We ran r2SCAN+rVV10 on Tl₂PmP₂S₇ [C2/m, monoclinic] and found that its distance to the next valence band is 0.03 eV.
We ran PBEsol on Zr₂TaIr [P4₂/mmc, tetragonal] and found that its elastic constant C33 is 350.5 GPa, its elastic constant C44 is 22.70 GPa, its Poisson's ratio (Hill average) is 0.386, its longitudinal speed of sound in a polycrystal is 4.412 km/s, its transverse speed of sound in a polycrystal is 1.903 km/s and its elastic Debye temperature is 243.4 K.
When KZnP [P4/nmm] is calculated with r²SCAN, the net moment is 0.0 μB per atom.
We ran r²SCAN on Au₃Sn₆BiSb₂ [C2/m, monoclinic] (under uniaxial strain of +1.5% in the [001] direction, other dimensions fixed) and found that its lowest optical phonon at the zone centre (negative if imaginary) is 40.28 cm⁻¹.
When PtSi₄P₄ [P1, triclinic] is calculated with r²SCAN, the states at Fermi level with spin-orbit coupling is 0.008 per eV per atom and the cohesive energy with spin-orbit coupling is 4.43 eV/atom.
When RhSbAs [P2₁/c, monoclinic] (bands: r2scan, direction: fastest, kelvin: 300, field: 100, length: 50) is calculated with Monte Carlo on r2SCAN's valleys, the electron mobility along the field by Monte Carlo is 450 cm²/(V s).
We ran r2SCAN+U and HSE06 on MnSO₃ (manganese sulfite) [R-3, rhombohedral] and found that its strongest infrared line is 845 cm-1, its strongest infrared line's intensity is 1397 km/mol, its total infrared intensity is 3137 km/mol and its highest polar longitudinal frequency is 992 cm-1.
We ran r2SCAN shifted to the HSE06 gap on CsCuF₃ [I4/mcm, tetragonal] and found that its onset of direct absorption at 1 per μm is 5.01 eV, its theoretical onset above band gap is 0.10 eV, its onset of direct absorption at 10 per μm is 5.12 eV, its direct absorption at 589 nm is 0.00 per μm and its efficiency of an ideal solar cell 0.5 μm thick by direct absorption is 0.0 %.
We ran r2SCAN with HSE06 band edges on Li_Mg in ordered Mg₀.₁₂₅Zn₀.₈₇₅O [Cm, monoclinic] (optimal growth conditions for forming the defect) (remark: further charges may be stable) and found that its formation energy with Fermi level in mid gap is 0.67 eV.
We ran r2SCAN with HSE06 band edges on F on Se's site in Cu2TiSe3 [C2/m] (site 4i at 0.09 0 0.84, in the growth that favours it most) (remark: further charges may be stable) and found that its formation energy with Fermi level at valence band top (charge +1) is 1.12 eV and its formation energy with Fermi level at valence band top (charge 0) is 1.86 eV.
When Ac₄Se₃SBr₄ [I-42m, tetragonal] is calculated with PET-OMat-S (machine-learned potential), the shear modulus (Hill average) is 10.32 GPa, the Young's modulus (Hill average) is 28.61 GPa, the highest zone-centre vibration of the computed cell is 219.6 cm⁻¹, the energy of mixing from AcSBr and AcSeBr in the P4/nmm structure is 3.976 meV/atom, the Poisson's ratio (Hill average) is 0.387 and the longitudinal speed of sound in a polycrystal is 3.032 km/s.
When Sr₂CaGaO [P4/mmm, tetragonal] is calculated with r2SCAN+rVV10, the states at the Fermi level is 0.32 per eV per atom.
When FeTaO₄ (iron(III) tantalate) [Pna2₁, orthorhombic] is calculated with r2SCAN+U, the energy of formation is -2.6 eV per atom.
When Cs4CeY3Se8 [R-3m] is calculated with HSE06, the theoretical band gap is 2.7 eV.
When CuAl2-type iron distannide is calculated with PBEsol, the current weighted mean free path at 300 K is 19 nm and the size of the currents spin polarisation is 0.0 %.
We ran r2SCAN+rVV10 on PdCoO₂(01-12)/SrBi₂Ta₂O₉(110) (remark: this method failed a lab check: work of separation) and found that its work of separation is 1.06 J/m².
We ran MACE-MPA-0 (machine-learned potential) on V_S (q = 0) in ordered GaSe₀.₅S₀.₅ [R-3m, rhombohedral] (32-atom cell, μi = μi(pure element)) (remark: doubtful: it includes the strain energy of another functional's geometry) and found that its defect formation energy is 2.6 eV.
We ran r²SCAN on the (10-11) surface of GdAl2Si2 [P-3m1] (ending in Al over Si) and found that its work function is 3.5 eV.
When BiCuNiO4 [Imma] is calculated with r2SCAN+U, the net moment is 0.0 μB per atom.
When AlInPBi [Pmm2, orthorhombic] is calculated with HSE06, the lowest optical phonon at the zone centre (negative if imaginary) is 57.28 cm⁻¹.
When BiTeSe [C2/m, monoclinic] is calculated with r2SCAN+rVV10 and r2SCAN, the hole Frohlich coupling is 0.422, the hole polaron binding is 6.1 meV, the hole polaron mass is 0.13 m_e and the mean longitudinal polar phonon is 14 meV.
We ran r²SCAN on the interface between Er₂Pt and Ga₂AsP(001) and found that its interface energy is -1.04 J/m².
When V(AsO₃)(O₂) [Cc, monoclinic] is calculated with DD-r2SCANH with spin-orbit coupling, the excess of the least direct gap over the band gap by DD-r2SCANH is 0.00 eV.
We ran r2SCAN+rVV10 on CuIn4AlSe8 [P-42m] and found that its energy above hull is 8 meV/atom, its cohesive energy is 3.55 eV/atom and its density is 5.22 g/cm³.